| Compound | Space group | Method | Volume [Å³ per atom] |
|---|---|---|---|
| MoRuBe | No. 46 | r2SCAN+rVV10 | 12.1 |
| La$_{6}$N$_{4}$SO | No. 12 | hybrid DFT (HSE06) | 19.3 |
| ZnBeTe$_{2}$ | No. 115 | DFT (r2SCAN) | 25.5 |
| Ti$_{2}$Te | No. 194 | DFT-PBEsol | 19.4 |